formula, symmetry, theory, conventional cell volume [Å³], number of atoms in the cell
tetragonal SrDy2MnS5, I4/mcm, DFT (PBE), 783.7, 36